Computed values

TaCu2Al [No. 225]
functional: HSE06
conventional cell volume: 224.2 Å³
number of formula units Z: 4